{"compound": "MgGeAs2", "space_group": "P3m1", "method": "GGA-PBE", "unit cell volume [Å³]": 104.6, "number of atoms in the cell": 4, "volume per atom [Å³]": 26.16}
{"compound": "scandium aluminum oxide (ScAlO3)", "space_group": "R-3", "method": "HSE06+D3", "unit cell volume (hexagonal axes) [Å³]": 293.4, "number of atoms in the cell": 30}
{"compound": "Sc3Pt4Zn4 intermetallic", "space_group": "Immm", "method": "r2SCAN meta-GGA", "unit cell volume [Å³]": 380.6, "number of atoms in the cell": 22}
{"compound": "CoFe intermetallic", "space_group": "Cmmm", "method": "optB88-vdW", "unit cell volume (Z = 2) [Å³]": 45.16, "volume per atom [Å³]": 11.29}
{"compound": "CsTi2NTe2", "space_group": "P4/mmm", "method": "r²SCAN+rVV10", "unit cell volume (Z = 1) [Å³]": 149.3}
{"compound": "TiMoS2Te2", "space_group": "P-6m2", "method": "DFT-LDA", "unit cell volume (Z = 1) [Å³]": 121.1}
{"compound": "AgZnAlO3", "space_group": "R3m", "method": "r2SCAN meta-GGA", "unit cell volume (hexagonal axes) [Å³]": 203.4, "number of atoms in the cell": 18}
{"compound": "Mn2Co4SiAs", "space_group": "P21/m", "method": "r2SCAN meta-GGA", "unit cell volume [Å³]": 196.0, "number of formula units Z": 2}
{"compound": "InGa2Al2Sb5", "space_group": "I-4m2", "method": "r2SCAN meta-GGA", "unit cell volume [Å³]": 606.5, "number of formula units Z": 2}
{"compound": "Rb2SF6", "space_group": "R3m", "method": "r2SCAN meta-GGA", "unit cell volume (hexagonal axes) [Å³]": 466.8, "number of formula units Z": 3, "volume per atom [Å³]": 17.29}
{"compound": "lanthanum chromium aluminum oxide (La2CrAlO6)", "space_group": "P4/mmm", "method": "GGA-PBEsol", "remark": "not the ground state", "unit cell volume [Å³]": 110.4, "number of atoms in the cell": 10}
{"compound": "HfSiO4", "space_group": "Cmmm", "method": "PW91", "unit cell volume (Z = 2) [Å³]": 125.4, "volume per atom [Å³]": 10.45}
{"compound": "hafnium ruthenium silicide (HfRu2Si2)", "space_group": "I4/mmm", "method": "r2SCAN meta-GGA", "unit cell volume [Å³]": 153.2, "number of formula units Z": 2}
{"compound": "TaTiFe4 intermetallic", "space_group": "F-43m", "method": "GGA-PBEsol", "unit cell volume [Å³]": 294.8, "number of formula units Z": 4}
{"compound": "HgZn2SeTe2", "space_group": "C222", "method": "r2SCAN meta-GGA", "unit cell volume (12 atoms) [Å³]": 311.0, "volume per atom [Å³]": 25.92}
{"compound": "cubic NaClO3", "method": "PBE0", "unit cell volume [Å³]": 289.8, "number of atoms in the cell": 20}
{"compound": "hafnium ruthenium boride (HfRu3B)", "space_group": "Pm-3m", "method": "mBEEF", "unit cell volume (Z = 1) [Å³]": 67.02}
{"compound": "(NH4)2C2O4·H2O", "space_group": "Pba2", "method": "r²SCAN+rVV10", "unit cell volume [Å³]": 304.8, "number of formula units Z": 2}
{"compound": "HgZn3S2Se2", "space_group": "Pm", "method": "PET-MAD-S 1.6 (machine-learned potential)", "unit cell volume [Å³]": 181.6, "number of atoms in the cell": 8}
{"compound": "NbO2", "space_group": "Fmm2", "method": "HSE06+D3(BJ)", "unit cell volume (12 atoms) [Å³]": 143.7}
{"compound": "La3Ag intermetallic", "space_group": "P63/mmc", "method": "GGA-PBEsol", "unit cell volume (Z = 2) [Å³]": 230.6, "volume per atom [Å³]": 28.83}
{"compound": "indium chromium telluride (In2CrTe6)", "space_group": "P2/m", "method": "r²SCAN+rVV10", "unit cell volume (9 atoms) [Å³]": 284.6}
{"compound": "Mn3IrAl", "space_group": "P212121", "method": "r2SCAN meta-GGA", "unit cell volume [Å³]": 293.6, "number of atoms in the cell": 20}
{"compound": "Mg3TeO6", "space_group": "R-3", "method": "r2SCAN meta-GGA", "unit cell volume (hexagonal axes) [Å³]": 661.2, "number of formula units Z": 6}
{"compound": "Pt2SbTe2", "space_group": "P63/mmc", "method": "r2SCAN meta-GGA", "unit cell volume [Å³]": 238.0, "number of atoms in the cell": 10}
{"compound": "strontium zirconium titanium oxide (Sr2ZrTiO6)", "space_group": "I4/m", "method": "GGA-PBE", "unit cell volume [Å³]": 263.4, "number of formula units Z": 2, "volume per atom [Å³]": 13.17}
{"compound": "Ce6Ru2Hg intermetallic", "space_group": "C2/m", "method": "r2SCAN meta-GGA", "unit cell volume (18 atoms) [Å³]": 446.6}
{"compound": "lead tin oxide (PbSnO3)", "space_group": "R3c", "method": "GGA-PBE", "unit cell volume (hexagonal axes, 30 atoms) [Å³]": 426.2}
{"compound": "VRuBi", "space_group": "F-43m", "method": "WC", "unit cell volume (12 atoms) [Å³]": 228.0}
{"compound": "wolframite-type MgWO4", "space_group": "P2/c", "method": "GGA-PBEsol", "unit cell volume [Å³]": 131.2, "number of formula units Z": 2}
{"compound": "Cu2Ga2SeTe3", "space_group": "Cm", "method": "r2SCAN meta-GGA", "unit cell volume [Å³]": 832.3, "number of formula units Z": 4}
{"compound": "Sc4Mn3Fe5 intermetallic", "space_group": "P63/mmc", "method": "GGA-PBE", "unit cell volume (Z = 2) [Å³]": 335.0, "volume per atom [Å³]": 13.96}